DFT results

Br2Ga2I2Pb (C2/m, monoclinic)
functional: r2SCAN+rVV10
energy above the hull (EAH): 105 meV/atom
cohesive energy E_c: 2.72 eV atom⁻¹
ρ: 5.03 g/cm3
SOC-corrected formation energy: -0.535 eV atom⁻¹

V(OH)Cl (R3m)
functional: r2SCAN+U+rVV10
energy above the hull (EAH): 42 meV/atom
ρ: 3.29 g/cm3